Computed values

* monoclinic Th2OsSb (space group P21/m, monoclinic): r2SCAN+rVV10 surface energy of the most stable facet and termination 0.81 J/m^2, Φ (lowest-energy face, lowest-energy termination) 4.03 eV